First-principles data

Within GAM, monoclinic CuCdAlTe3 (space group Cm, monoclinic) is found to have an energy of formation of -0.11 eV/atom.
Within r²SCAN, VNi2Bi (space group I4/mmm) is found to have an energy of formation of -0.04 eV/atom.
tetragonal AcSi2 (space group I41/amd, tetragonal) was studied in r²SCAN+rVV10, where its energy of formation equals -0.63 eV/atom.
rhombohedral Na4Ac3ScS8 (space group R-3m, rhombohedral) was studied in r²SCAN+rVV10, where its energy of formation equals -2.03 eV/atom.
Within r²SCAN+rVV10, orthorhombic Y2InAs (space group Cmcm, orthorhombic) is found to have an energy of formation of -1.19 eV/atom.
tetragonal Ni2AuCd (space group P4/mmm, tetragonal) was studied in GGA-PBEsol, where its energy of formation equals 0.02 eV/atom.
tetragonal Ag3CuS2 (space group I41/a, tetragonal) was studied in r²SCAN, where its energy of formation equals -0.15 eV/atom.
Within r²SCAN, monoclinic Li3BaHoO4 (space group P21/m, monoclinic) is found to have an energy of formation of -2.70 eV/atom.
Within r²SCAN, orthorhombic Fr2ZnPb (space group Cmcm, orthorhombic) is found to have an energy of formation of -0.18 eV/atom.
monoclinic ZrTi2Mn9 (space group C2/m, monoclinic) was studied in r²SCAN, where its energy of formation equals -0.04 eV/atom.
Within r²SCAN, Sr2Cu3SnGe4 (space group P-4m2) is found to have an energy of formation of -0.33 eV/atom.
trigonal B6P2AsSb3 (space group P3m1, trigonal) was studied in GGA-PBEsol, where its energy of formation equals 0.17 eV/atom.